| formula | symmetry | case | functional | elastic strain energy [meV per atom] | uniaxial stress (tension positive) [GPa] |
|---|---|---|---|---|---|
| T2-MgAl2C2 | P-3m1 | -1% uniaxial strain along [11-20] | PET-OMat-S (machine-learned potential) | 0.764 | -2.239 |